Computed values

r2SCAN predicts that CoPdSi2Zr (F222, No. 22) has a cell volume (Z = 4) of 290.1 Å³.
PET-OMat-S (machine-learned potential) predicts that GeSiY2 (Amm2, No. 38) has a unit cell volume of 178.2 Å³ and a number of formula units Z of 2.
r2SCAN gives Mg3Ru4Th (R-3m, No. 166) a cell volume V (hexagonal axes) of 393.6 Å³ and a number of formula units Z of 3.
r2SCAN predicts that Ba3Pt2Si3Zn (P-62m, No. 189) has a cell volume V of 234.9 Å³ and a number of atoms in the cell of 9.
r2SCAN predicts that Sr4SiI3Br (C2/m) has a cell volume (Z = 4) of 1452 Å³.
MS-B86bl gives Rh3Sb (P63/mmc, No. 194) a unit cell volume (Z = 2) of 120.3 Å³.
r2SCAN predicts that SSeSn (Cc, No. 9) has a cell volume V (Z = 4) of 368.6 Å³.
WC predicts that Ca2LaNbO6 (C2/m) has a cell volume V (20 atoms) of 282.2 Å³.
r2SCAN predicts that Ba2Sr2Ti3GeO12 (R-3m) has a volume of the unit cell (hexagonal axes, 60 atoms) of 726.6 Å³.
CAM-B3LYP gives AsIn2Sb (I-42d, No. 122) a conventional cell volume of 501.2 Å³ and a number of formula units Z of 4.
r2SCAN+U gives Ba2CeO6Re (C2/m, No. 12) a cell volume (20 atoms) of 306.2 Å³ and a volume per atom of 15.31 Å³.
r2SCAN predicts that HfNiZr (Ima2, No. 46) has a volume of the unit cell of 216.2 Å³ and a number of formula units Z of 4.
PBEsol predicts that TaTi3 (Cmcm, No. 63) has a volume of the unit cell (Z = 4) of 270.1 Å³.
LDA gives alpha-OSn (P4/nmm, No. 129) a volume of the conventional unit cell (Z = 2) of 66.72 Å³ and a volume per atom of 16.68 Å³.
MACE-MPA-0 (machine-learned potential) predicts that Hf2NiSi4Zr (Pm, No. 6) has a volume of the conventional unit cell (8 atoms) of 129.9 Å³.
PBE gives N2NbV (P-6m2, No. 187) a unit cell volume (4 atoms) of 39.35 Å³.
HSE06+D3 gives Rb2AsSe2 (C2/m) a unit cell volume of 661.0 Å³ and a number of formula units Z of 4.
PBEsol gives GdY2Ag3In3 (Amm2) a volume of the unit cell (Z = 2) of 406.8 Å³ and a volume per atom of 22.60 Å³.
r2SCAN+rVV10 gives NaSb (P21/c, No. 14) a unit cell volume (16 atoms) of 464.8 Å³.
SOGGA gives MgMoPt6 (P4/mmm) a unit cell volume (Z = 1) of 118.5 Å³ and a volume per atom of 14.82 Å³.
MACE-MPA-0 (machine-learned potential) predicts that Cu3O3SSr (Pm, No. 6) has a unit cell volume of 126.8 Å³, a number of atoms in the cell of 8 and a volume per atom of 15.85 Å³.
AM05 gives MgAl2S4 (I-42m) a volume of the unit cell (Z = 2) of 307.5 Å³.
OFR2 gives Ni2PdSn2 (P3m1) a conventional cell volume (5 atoms) of 80.39 Å³.
r2SCAN+D3(BJ) predicts that CH4N2O (Pnma, No. 62) has a unit cell volume of 253.2 Å³, a number of formula units Z of 4 and a volume per atom of 7.911 Å³.